When monoclinic Li$_{2}$MgSnS$_{4}$ in No. 7 is calculated with r²SCAN+rVV10, the formation enthalpy is -1.22 eV/atom.